Computed values

wolframite-type magnesium wolframate (space group P2/c, no. 13) by r2SCAN+rVV10 (remark: the highest polar mode's) => zone-center transverse-optic mode frequency ωTO 879 cm⁻¹
rock-salt CrN (space group Fm-3m) by r2SCAN+rVV10 => zone-center transverse-optic mode frequency ωTO 393 cm⁻¹
oldhamite (calcium monosulfide) by revTPSS => zone-center transverse-optic mode frequency ωTO 228 cm⁻¹ [experiment: zone-centre TO phonon = 229 cm⁻¹]
cubic silicon diphosphate (space group Pa-3, no. 205) by r2SCANh (remark: the highest polar mode's) => zone-center transverse-optic mode frequency ωTO 1238 cm⁻¹
zinc-blende ZnS (space group F-43m) by PBEsol => zone-center transverse-optic mode frequency ωTO 279 cm⁻¹ [experiment: zone-centre TO phonon = 271 cm⁻¹ (zincblende, 300 K)]
diamond-cubic Ge (space group Fd-3m) by optB86b-vdW => zone-center transverse-optic mode frequency ωTO 280 cm⁻¹, ωLO(Γ) 280 cm⁻¹ [experiment: zone-centre TO phonon = 300.7 cm⁻¹ (diamond structure, 300 K, Raman line, Raman scattering), zone-centre LO phonon = 9.02 THz, or 301 cm⁻¹ (diamond)]